First-principles data

Q: What does DFT (PBEsol) give for F6InMnV in P312?
A: The lowest zone-center optical phonon frequency (negative if imaginary) is 52.12 cm⁻¹.

Q: What does MACE-MPA-0 (machine-learned potential) give for BiCd2ClI2Mg in Pm?
A: The lowest zone-center optical phonon frequency (negative if imaginary) is 23.93 cm⁻¹.

Q: What does DFT-LDA give for L12 Pt3Ti (at 12 GPa)?
A: The lowest zone-center optical phonon frequency (negative if imaginary) is 119.7 cm⁻¹.

Task: estimate the DFT (PBEsol) result for SrMgC2O6 in R-3 (+2% biaxial strain in the (0001) plane, other dimensions held).
Answer: lowest zone-center optical phonon frequency (negative if imaginary) 96.10 cm⁻¹, ⟨ε∞⟩ 2.744, polarization-averaged long-wavelength refractive index 1.656 and signed birefringence (nε − nω) -0.188

Q: What does DFT (PBEsol) give for Ta2NbAsP2 in Amm2 (-3% uniaxial strain along [001], other dimensions held)?
A: The lowest zone-center optical phonon frequency (negative if imaginary) is 140.5 cm⁻¹.

Q: What does DFT (PBEsol) give for I3NaV in P63/mmc (remark: not the ground state)?
A: The lowest zone-center optical phonon frequency (negative if imaginary) is -74.94 cm⁻¹.

Q: What does hybrid DFT (HSE06) give for AlGaSSe2 in Cc (-4.5% biaxial strain in the (001) plane, other dimensions held)?
A: The lowest zone-center optical phonon frequency (negative if imaginary) is 65.11 cm⁻¹.

Q: What does DFT-LDA give for InSSc2 in R-3m?
A: The lowest zone-center optical phonon frequency (negative if imaginary) is 106.5 cm⁻¹.

Q: What does HISS give for CaZnO2 in P3121?
A: The lowest zone-center optical phonon frequency (negative if imaginary) is 34.75 cm⁻¹.

Task: estimate the DFT (r2SCAN) result for In2Mg2O5 in R3m (+3% uniaxial strain along [0001], other dimensions held).
Answer: lowest zone-center optical phonon frequency (negative if imaginary) 65.01 cm⁻¹, ⟨ε∞⟩ 3.688, polarization-averaged long-wavelength refractive index 1.920 and signed birefringence (nε − nω) -0.053

Task: estimate the DFT (r2SCAN) result for GaGe2O7Sc in C2.
Answer: lowest zone-center optical phonon frequency (negative if imaginary) 48.35 cm⁻¹, ⟨ε∞⟩ 3.624 and polarization-averaged long-wavelength refractive index 1.904

Q: What does DFT (PBEsol) give for LaO6TaTi in P-31c (+1% biaxial strain in the (0001) plane, other dimensions held)?
A: The lowest zone-center optical phonon frequency (negative if imaginary) is -30.11 cm⁻¹, the ⟨ε∞⟩ is 4.988, the polarization-averaged long-wavelength refractive index is 2.233 and the signed birefringence (nε − nω) is -0.247.

Task: estimate the DFT (r2SCAN) result for F2Sr2Te2Zn in P-4m2 (+3.6% biaxial strain in the (100) plane, other dimensions held).
Answer: lowest zone-center optical phonon frequency (negative if imaginary) 56.33 cm⁻¹, ⟨ε∞⟩ 5.122 and polarization-averaged long-wavelength refractive index 2.263

Task: estimate the PET-OMAD-S+D3(BJ) (machine-learned potential) result for CdK2S4Sn in C2.
Answer: lowest zone-center optical phonon frequency (negative if imaginary) 51.09 cm⁻¹

Q: What does DFT (PBEsol) give for AlCuInZr in Pmmm?
A: The lowest zone-center optical phonon frequency (negative if imaginary) is 80.85 cm⁻¹.

Q: What does MEAM (force field) give for Pd2V in Immm (-0.8% uniaxial strain along [001])?
A: The lowest zone-center optical phonon frequency (negative if imaginary) is 135.6 cm⁻¹.

Q: What does DFT (PBEsol) give for CaAlLaAg in P4mm?
A: The lowest zone-center optical phonon frequency (negative if imaginary) is 81.58 cm⁻¹.

Q: What does EAM (force field) give for Ag5Pt3 in R-3m?
A: The lowest zone-center optical phonon frequency (negative if imaginary) is 67.75 cm⁻¹.

Task: estimate the DFT (r2SCAN) result for InN7Sc6 in I4/mmm.
Answer: lowest zone-center optical phonon frequency (negative if imaginary) 99.86 cm⁻¹, orientation-averaged phonon thermal conductivity at 300 K 18.01 W/m-K, κph(300 K) perpendicular to the c axis 21.62 W/m-K, lattice thermal conductivity in the c direction at 300 K 10.80 W/m-K and orientation-averaged phonon thermal conductivity at 300 K for isotopically pure material 18.03 W/m-K

Task: estimate the DFT (PBEsol) result for Pd3Cu in I4/mmm.
Answer: lowest zone-center optical phonon frequency (negative if imaginary) 129.3 cm⁻¹

Q: What does PET-OMAD-S (machine-learned potential) give for CdInTi10 in C2/m (remark: doubtful: it relaxed to a cell whose proportions differ from the given one's by over 8%)?
A: The lowest zone-center optical phonon frequency (negative if imaginary) is 82.33 cm⁻¹.

Q: What does PET-OMAD-S (machine-learned potential) give for A15 Cr3Si (-3% biaxial strain in the (111) plane)?
A: The lowest zone-center optical phonon frequency (negative if imaginary) is 223.6 cm⁻¹.

Q: What does PET-OMAD-S (machine-learned potential) give for L12 Al3Ti (-0.5% uniaxial strain along [110])?
A: The lowest zone-center optical phonon frequency (negative if imaginary) is 250.4 cm⁻¹.

Q: What does BLYP give for As3B3BiGa in P3m1?
A: The lowest zone-center optical phonon frequency (negative if imaginary) is 57.01 cm⁻¹.